First-principles data

Within DFT (r2SCAN), Na3Ir4Ge4 in I-43m is found to have a cell volume of 426.4 Å³, a number of formula units Z of 2 and a volume per atom of 19.38 Å³.
Within hybrid DFT (HSE06), Nb2Pb in I4/mmm, #139 is found to have a cell volume of 117.4 Å³, a number of atoms in the cell of 6 and a volume per atom of 19.57 Å³.
Within DFT (r2SCAN), L12 FeNi3 in Pm-3m is found to have a cell volume of 43.40 Å³ and a number of atoms in the cell of 4.
Within DFT (r2SCAN), Li2BaF4 in I422, #97 is found to have a cell volume of 199.8 Å³ and a number of atoms in the cell of 14.
Hf6Zn6N in Fd-3m, #227 was studied in DFT (r2SCAN), where its cell volume equals 1686 Å³ and its number of formula units Z equals 8.
C8H8Cl4 in P21/c, #14 was studied in PET-MAD-S 1.6+D3(BJ) (machine-learned potential), where its cell volume (40 atoms) equals 487.3 Å³.
Within r2SCAN+rVV10, Tl2MgS2 in P-3m1, #164 is found to have a cell volume of 123.4 Å³ and a number of atoms in the cell of 5.
Within r2SCAN+rVV10, Th3ReSi4Cl in P-3m1 is found to have a cell volume (18 atoms) of 402.3 Å³.
Within DFT (r2SCAN), HfTa2 in P-3m1 is found to have a cell volume of 57.90 Å³ and a number of atoms in the cell of 3.
Within r2SCAN+U, Y2MnF8 in C2/m, #12 is found to have a cell volume (22 atoms) of 259.6 Å³.
V2MoS5Te in P3m1, #156 was studied in HSE06+D3(BJ), where its cell volume (Z = 1) equals 156.9 Å³ and its volume per atom equals 17.43 Å³.
orthorhombic PdSi was studied in DFT (r2SCAN), where its cell volume (Z = 4) equals 118.4 Å³.
Zr2MoPd in P4/mmm, #123 was studied in vdW-DF2, where its cell volume equals 80.16 Å³, its number of atoms in the cell equals 4 and its volume per atom equals 20.04 Å³.
Within DFT-PBEsol, TiCr2MoN4 in Pmm2, #25 is found to have a cell volume (8 atoms) of 69.78 Å³.
FeCo2 in P-6m2 was studied in DFT (r2SCAN), where its cell volume equals 66.71 Å³, its number of formula units Z equals 2 and its volume per atom equals 11.12 Å³.
Within DFT-PBEsol, V2O in P-3m1 is found to have a cell volume (Z = 1) of 30.64 Å³.